First-principles data

MgTiCu4Zn2 (P4/mmm) by DFT-r2SCAN → ε″ (interband, 0.5 eV) 90, ε″ (interband, 0.75 eV) 38, ε″ (interband, 1 eV) 35, ε″ (interband, 1.25 eV) 24, ε″ (interband, 1.5 eV) 20, ε″ (interband, 2 eV) 15
ReTeS (F-43m), free carriers (electrons) by r2SCAN + SOC (remark: The undoped crystal's own electrons and holes change the coefficient by 10 μV/K or more up to 10¹⁹ per cm³ at 300 K, up to 10²⁰ at 600 K and up to 10²¹ at 900 K, and the second set's often at heavier doping and lower temperature too. Those values, of which some even have their sign reversed, hang on the gap, and on giving electrons and holes the same relaxation time. r2SCAN usually makes a gap too narrow. HSE06 gives these bands a gap of 0.43 eV) → thermopower at 600 K for a doping level of 1e+18 cm⁻³ 90 μV/K, thermopower at 600 K for a doping level of 1e+19 cm⁻³ 42 μV/K, thermopower at 600 K for a doping level of 1e+20 cm⁻³ -179 μV/K, thermopower at 600 K for a doping level of 1e+21 cm⁻³ -112 μV/K
ZnInGaSe2S2 (C2), at 600 K by DFT-r2SCAN → κph ∥ a 3.2 W m⁻¹ K⁻¹, κL along b 4.2 W m⁻¹ K⁻¹, LTC along the c-axis 3.3 W m⁻¹ K⁻¹
PaIrPd2 (P4/mmm) by DFT-r2SCAN → Pa 6d orbital occupancy per atom 3.1, occupied Pa 6d band center relative to the Fermi level -4.42 eV, Pa 5f orbital occupancy per atom 1.7, occupied Pa 5f band center relative to the Fermi level -2.94 eV, Ir 5d orbital occupancy per atom 7.9, occupied Ir 5d band center relative to the Fermi level -3.58 eV
cubic scandium sesquioxide, N-vacancy pair (N_O–Vac_Sc) by DFT-HSE06 → total spin moment for q = +4 0 μB, total spin moment for q = +2 0 μB, total spin moment for q = +1 1 μB, total spin moment for q = 0 2 μB, total spin moment for q = -3 1 μB, total spin moment for q = -4 0 μB
KIrS2 (P3m1) by DFT-r2SCAN → average electron effective mass 0.41 m_e
Sr2Rh2Ga3 (C2/m) by DFT-r2SCAN → elastic modulus c11 97.0 GPa, elastic modulus c12 46.7 GPa, elastic modulus c13 41.7 GPa, elastic modulus c22 135 GPa, elastic modulus c23 76.1 GPa, elastic modulus c33 122 GPa
EuPdF6 (R-3) by r2SCAN shifted to the HSE06 gap → calculated absorption onset energy minus bandgap 0.06 eV, direct absorption onset at α = 10 μm⁻¹ 2.34 eV, α_dir(589 nm) 0.00 per μm, ideal solar cell efficiency for a 0.5 μm thick absorber with direct absorption only 15.2 %
Si2CN4 (Aea2), +2.25% shear strain between [001] and [100] by TASK → calculated band gap 5.7 eV
strontium scandate (Pnma) by MACE-MPA-0 (machine-learned potential) → wavenumber of the lowest-lying optical phonon at the Brillouin zone centre (negative if imaginary) 84.17 cm^-1
indium mononitride (Pnma) by DFT-r2SCAN → magnetic moment 0.0 μB per atom
Sc2MgRh5Si2 (P4/mbm) by DFT-r2SCAN → ρλ along the worst axis 86.7 ×10⁻¹⁶ Ω m²
IrPt4 (I4/m) by DFT-PBEsol → mean atomic volume 15 Å³/atom
AgAlTiS4 (C2) by PET-OMAD-S (machine-learned potential) → bulk modulus K 32 GPa
amorphous Ge24Te44Se32 by r2SCAN+rVV10 (remark: a learned potential made the glass) → isochoric specific heat capacity from harmonic phonons at 500 K 0.249 J g⁻¹ K⁻¹, isochoric specific heat capacity from harmonic phonons at 600 K 0.250 J g⁻¹ K⁻¹
Li2PuPN (I4/mcm) by DFT-r2SCAN → E_above_hull 43 meV/atom, cohesive energy 3.98 eV atom⁻¹, mass density 6.76 g/cm^3, energy of formation including the spin-orbit interaction -1.085 eV atom⁻¹
Ra4NiRe2O12 (R-3m) by r2SCAN+U → magnetic moment 0.1 μB per atom
Y3Mg2C (Cmmm) by DFT-r2SCAN → elastic modulus c44 13.4 GPa, elastic modulus c55 38.1 GPa, elastic modulus c66 41.4 GPa
Ti6WZn5 (Cmmm) by DFT-r2SCAN → nearest-neighbour bond length d(Ti–Zn) 2.67 Å, nearest-neighbour bond length d(Ti–W) 2.69 Å
BaAg2MnBr8 (P-1) by r2SCAN+U+rVV10 shifted to the HSE06 gap → calculated absorption onset energy minus bandgap 0.07 eV, direct absorption onset at α = 10 μm⁻¹ 1.07 eV, α_dir(589 nm) 22 per μm, ideal solar cell efficiency for a 0.5 μm thick absorber with direct absorption only 28.7 %
Sc4Ni2Cu3 (P-3m1) by DFT-r2SCAN → N(EF) 0.63 per eV per atom
MgLa2Zn3Ga4 (C222), Ge substituting for Ga (site 2 of 3), 1 in 12 by DFT-HSE06 → mean density of states in a window of roughly ±0.4 eV centred on EF 0.265 states/eV per atom
Mg4PdZn (I422) by DFT-r2SCAN → mean atomic volume 19 Å³/atom
cobalt metagermanate (C2/c), temperature: 600 K by r2SCAN+U → ω at 50% κph accumulation 66 cm^-1, ω at 90% κph accumulation 191 cm^-1